First-principles data

crystal & space group & method & number of electrons outside the atoms per formula unit \\
\hline
Ba21Si2O5 & Fd-3m & r²SCAN & 2.37 \\